Calculated properties

* rhodium telluride Rh3Te [I4/mmm]: GGA-PBEsol calculated density 9.92 g/cm³, total DOS at the Fermi energy 1.26 per eV per atom
* intermetallic CeRu4Al3 [Im-3m]: r²SCAN calculated density 8.70 g/cm³, energy above the convex hull of competing phases 54 meV atom⁻¹, cohesive energy Ec 5.57 eV atom⁻¹, total DOS at the Fermi energy 0.45 per eV per atom
* purple plague (AuAl2): WC density of electronic states g(E) within roughly 0.2 eV on either side of the Fermi level 0.303 states/eV per atom, mean carrier speed at the Fermi energy 10.88 10⁵ m/s
* B1 sodium fluoride: GGA-PBE compression modulus 45 GPa; vs experiment: bulk modulus 48.5 GPa (single crystal, 300 K, from measured single-crystal elastic constants)